Calculated properties

Q: What does DFT-r2SCAN give for SrZn4Ge3 (P4/mmm)?
A: The shear modulus is 31.8 GPa, the Young's modulus is 82.5 GPa, the Poisson ratio is 0.30, the density is 6.12 g/cm³, the hydrostatic bulk modulus is 67.4 GPa and the universal anisotropy index is 0.44.

Task: estimate the DFT-r2SCAN result for CaMnRuAs2 (I-4m2).
Answer: shear modulus 28.1 GPa, Young's modulus 74.7 GPa, Poisson ratio 0.33, density 6.17 g/cm³, hydrostatic bulk modulus 67.8 GPa and universal anisotropy index 1.3

Q: What does DFT-r2SCAN give for CaCuScTe2S (Cmcm)?
A: The shear modulus is 32.5 GPa, the Young's modulus is 81.4 GPa, the Poisson ratio is 0.25, the density is 5.11 g/cm³, the hydrostatic bulk modulus is 55.0 GPa and the universal anisotropy index is 0.18.

Q: What does r2SCAN+rVV10 give for AgTe2S (Cm)?
A: The shear modulus is 13.5 GPa, the Young's modulus is 36.1 GPa, the Poisson ratio is 0.34, the density is 6.34 g/cm³, the hydrostatic bulk modulus is 35.9 GPa and the universal anisotropy index is 2.1.